1. CGe2Sc4 (I4/mmm, tetragonal): r2SCAN meta-GGA field gradient Vzz (Ge) -5.45 ×10²¹ V/m², field gradient's asymmetry (Ge) 0.00, quadrupole coupling size (Ge) 25.8 MHz, highest NQR line (Ge) 4.31 MHz, field gradient Vzz (C) 1.09 ×10²¹ V/m², field gradient's asymmetry (C) 0.00